## L12 MnZn3(110) slab, terminated by a half layer of MnZn, with 2 Zn beneath
r2SCAN results
electron work function: 4.30 eV

## CuAuGa2S4 (space group I-4)
r2SCAN results
ε(0): 13.4

## N4NbTi3 (space group Pm-3m, #221), dilute limit of Mo doping
r2SCAN results
remark: it replaces Nb
solution enthalpy at the solid solubility limit: 0.15 eV
volume change: -1.4 Å³ per solute atom

## C22H12N2O2S (space group P-1, #2), under 4 GPa pressure
rev-vdW-DF2 results
remark: doubtful
CBM effective mass: 4.14 m_0

## Cs2BaSrTe2F2 (space group P4mm)
PBEsol results
bulk elastic modulus: 27 GPa

## AlSiTe3 (space group P-31m, #162), hole transport
HSE06 + spin-orbit coupling results
Seebeck coefficient (1e+18 cm⁻³ doping, 900 K): 706 μV K⁻¹
Seebeck coefficient (1e+19 cm⁻³ doping, 900 K): 510 μV K⁻¹
Seebeck coefficient (1e+20 cm⁻³ doping, 900 K): 321 μV K⁻¹
Seebeck coefficient (1e+21 cm⁻³ doping, 900 K): 161 μV K⁻¹

## wollastonite (CaO3Si) (space group P-1, #2)
HSE06 results
computed band gap: 6.66 eV

## a-SiO2, Si antisite on the O site (Si_O), site-averaged
HSE06 results
remark: this method failed its lab check; a learned potential made the glass; HSE06 spreads holes too much in silica
(+2/+1) level relative to the valence band maximum: 2.76 eV
(+2/+1) level's depth below the conduction band minimum: 4.73 eV
(+1/0) level relative to the valence band maximum: 3.61 eV
(+1/0) level's depth below the conduction band minimum: 3.88 eV
(0/-1) level relative to the valence band maximum: 6.04 eV
(0/-1) level's depth below the conduction band minimum: 1.46 eV

## AgCu2Ru(11-20) slab (space group P3m1, #156), film thickness 4.0 Å
r2SCAN results
net magnetic moment μ: 0.33 μB per atom

## PdPtSi2Sr (space group I-4m2, #119)
r2SCAN results
reflectance dip wavelength: 440 nm
reflectivity at the dip: 28 %

## 2-MnP4 (space group P-1, #2), at a temperature of 300 K
r2SCAN results
median mean free path of heat carriers: 89 nm
median velocity of the phonons responsible for heat conduction: 4.4 km/s
median phonon lifetime (heat-carrying modes): 21 ps

## rutile O2V (space group P42/mnm, #136)
HSEsol results
net magnetic moment μ: 0.33 μB per atom

## W2MoSe6 (space group P-6m2), at 2 GPa
optB88-vdW results
hole eff. mass (directional harmonic avg.): 0.876 m_0

## Ge3C (space group P63mc)
HSE06 results
elastic stiffness constant C33: 273.3 GPa
elastic stiffness constant C44: 62.18 GPa
Poisson's ratio νH in the Hill approximation: 0.225
empirically estimated Vickers hardness: 10.34 GPa
longitudinal acoustic velocity (polycrystalline average): 5.873 km/s
speed of sound (shear waves, polycrystal): 3.499 km/s

## Cm2SiO4(CO3) (space group P-1, #2)
r2SCAN results
density of states effective mass for electrons: 30 m_0
electron effective density of states (Nc) at 300 K: 4.1e+21 per cm³
spacing of the two lowest conduction bands in the spin channel of the CBM: 0.01 eV
hole effective mass mh*: 7.8 m_0
density-of-states mass md* for holes: 8.6 m_0
300 K effective density of valence-band states NV: 6.3e+20 per cm³

## CuMnNaSeTe (space group P3m1, #156), (3,3) superlattice
SevenNet-0 (machine-learned potential) results
formation energy: -0.48 eV/atom